First-principles data

Calculations on FePdSe₄ in R3̄, No. 148 with HSE06 hybrid DFT (remark: doubtful: it includes the strain energy of another functional's geometry) yield an energy relative to the ordered P21/c structure of -12.14 meV per atom.